1. LaCuNb2O7Cl (Pbam): r2SCAN+U net moment 0.08 μB per atom
2. barium gallium americium selenide (Ba2GaAmSe5) (P-1): r2SCAN+rVV10 net moment 0.67 μB per atom
3. manganese cobalt oxide (MnCoO4) (C2/m), isolated sheet, 3L: HISS net moment 0.67 μB per atom
4. Hf7SiO16 (P1): HSE06 hybrid DFT net moment 0.00 μB per atom